First-principles data

- CsLi2TlSiO4 (Ima2): GGA-PBEsol total magnetic moment per formula unit 0.00 Bohr magnetons
- pyrite CoS2: HSE total magnetic moment per formula unit 0.98 Bohr magnetons